{"formula": "CoRuNi₂Si₄", "sg": "No. 99", "xc": "DFT-PBEsol", "formation energy [eV/atom]": -0.6}
{"formula": "Zr₄N₂TeSe", "sg": "No. 187", "xc": "DFT-HSE06", "formation energy [eV/atom]": -1.5}
{"formula": "tetragonal CdZnTe₂(100) [zincblende (110)] with an orthorhombic GeSe(100) overlayer, coincidence cell 2", "xc": "r2SCAN+rVV10", "work of separation [J/m²]": 0.272, "shortest distance across [Å]": 3.25, "interface dipole [eV]": 0.136}
{"formula": "V₃Rh₂", "sg": "No. 139", "xc": "DFT-r2SCAN", "formation energy [eV/atom]": -0.3}